Formula & Symmetry & System & Theory & Remark & Result & experiment \\
\hline
rammelsbergite (nickel diarsenide) & - & - & r²SCAN & - & ΔE$_f$ -0.28 eV/atom & - \\
Ag$_2$Au$_2$Al & Cmc2$_1$ & - & r²SCAN & - & mean atoms-in-molecules (AIM) basin volume for Ag 17.0 Å3; mean atoms-in-molecules (AIM) basin volume for Au 22.4 Å3; mean atoms-in-molecules (AIM) basin volume for Al 7.9 Å3 & - \\
KrF$_3$ & P2$_1$/c & at 0.5 GPa & rVV10 & - & volume per atom 15.9 Å³/atom & - \\
Pd$_8$Bi$_2$As & C2/m & - & r²SCAN & - & average Pd Bader charge -0.17 e; average Bi Bader charge 0.58 e; average As Bader charge 0.23 e & - \\
Sr$_3$Fe$_2$SnO$_9$ & P-3m1 & - & r²SCAN+U & - & volume per atom 12.1 Å³/atom & - \\
wurtzite copper(I) hydride & - & - & AM05 & - & K$_0$ 125 GPa & bulk modulus = 72.5 GPa (298 K, DAC XRD compression) \\
CaAu$_4$Al$_8$Si & I4/mmm & - & r²SCAN & - & ħω_p (intraband, unscreened) 4.43 eV; lowest unscreened intraband plasma energy over electric-field directions 3.05 eV; lowest-energy plasmon 15.32 eV; solar absorptance at zero transmittance 38 %; visible transmittance T$_{vis}$ at a film thickness of 10 nm 43 %; spectral width of the hyperbolic regime 0.00 eV & - \\
RbEuI$_3$ & Cmcm & - & r²SCAN+rVV10 & - & average self-force constant of Rb 23 N/m; average self-force constant of Eu 68 N/m; average self-force constant of I 37 N/m & - \\
Gd$_2$NpN$_4$ & Pbam & - & r²SCAN shifted to the HSE06 gap & - & calculated absorption threshold measured from the band-gap energy 0.82 eV; direct absorption onset at α = 10 μm⁻¹ 3.50 eV; coefficient of direct absorption for 589 nm light 0.00 per μm; ideal solar cell efficiency for a 0.5 μm thick absorber with direct absorption only 5.3 % & - \\
(011) BiGe$_4$Te$_5$ surface & Immm & terminated by half a plane of Te, with Ge, Te and Ge beneath & r²SCAN+rVV10 & - & surface energy 0.28 J/m2 & - \\
W3Te2Se4 & P3m1 & - & r²SCAN+rVV10 & - & 5d-projected electron count per W site in the occupied bands 5.1; mean energy of the filled tungsten 5d states measured from the valence band edge -3.09 eV; 5s-projected electron count per Te site in the occupied bands 1.8; mean energy of the filled tellurium 5s states measured from the valence band edge -11.38 eV; 5p-projected electron count per Te site in the occupied bands 4.1; mean energy of the filled tellurium 5p states measured from the valence band edge -3.32 eV & - \\
molybdic oxide (MoO$_3$) & P6$_3$/m & - & r²SCAN & - & K$_0$ 41 GPa & - \\
BaMgNF & P4/nmm & - & r²SCAN & without LO-TO splitting & ω$_{max}$(Γ) 495 cm-1 & - \\
Bi$_3$NbO$_7$ & P-1 & - & r²SCAN & - & hole eff. mass (22° from [110]) 0.65 m₀; hole eff. mass (16° from [011]) 1.6 m₀; hole eff. mass (12° from [1−11]) 2.3 m₀ & - \\
YTiSi & P4/nmm & (100) surface, ending in YTiSi over YTiSi & r²SCAN & - & Ti magnetic moment (topmost sites, within atomic spheres) 0.88 μB & - \\
2H-WSe2 & P63/mmc & Sn on Se's site, in the growth that favours it most & r²SCAN+rVV10 with HSE06 band edges & - & formation energy in the +1 charge state with the Fermi level at the valence band maximum 2.31 eV; formation energy in the 0 charge state with the Fermi level at the valence band maximum 2.41 eV; formation energy in the -1 charge state with the Fermi level at the valence band maximum 3.04 eV; formation energy in the -2 charge state with the Fermi level at the valence band maximum 4.11 eV & - \\
C$_{19}$H$_{14}$NP & P-1 & - & r²SCAN+rVV10 & - & calculated band-gap energy 2.92 eV & - \\
BaCaAu4Sn2 & R-3m & - & r²SCAN & - & total DOS at the Fermi energy calculated with SOC 0.44 per eV per atom & - \\
BaTa$_4$O$_6$ & P4/mmm & - & r²SCAN & - & elastic tensor component C$_{33}$ 339.3 GPa; elastic tensor component C$_{44}$ 113.3 GPa; VRH Poisson's ratio 0.245; longitudinal wave speed c$_L$ in a polycrystal 6.016 km s⁻¹; aggregate shear-wave velocity V$_S$ 3.498 km s⁻¹; Debye temperature from elastic constants 490.6 K & - \\
SrMn$_2$As$_2$ & I4/mmm & at 300 K & r²SCAN & - & force from third-order IFCs as % of that from second-order IFCs at classical thermal displacements 21; Γ$_{4ph}$ as a percentage of Γ$_{total}$ for heat-carrying phonons 17; percentage contribution of tunneling to thermal conductivity 3 & - \\
CrNbGaC & P6$_3$/mmc & random alloy & r²SCAN & - & mixing energy 48.6 meV/atom; alloy interaction parameter 0.389 eV per shared site; crystallographic density D$_x$ 7.11 g/cm³; excess volume relative to Vegard's law 0.9 % & - \\
InGaTeO6 & P321 & partner: Ag(001) & r²SCAN+rVV10 & - & DFT (r2SCAN+rVV10) work of adhesion to the silver (001) surface 1.65 J/m2; ratio of work of adhesion to work of cohesion for the interface with Ag(001) (DFT, r2SCAN+rVV10) 0.65; interfacial energy γ with the silver (001) surface calculated using r2SCAN+rVV10 1.47 J/m2 & - \\
silver(I) nitrate (AgNO$_3$) & R3c & - & r²SCAN & - & calculated E$_g$ of the non-polar reference phase 2.07 eV & - \\
Th$_5$Ge$_4$Se & Immm & - & r²SCAN & - & volume per atom 28.0 Å³/atom & - \\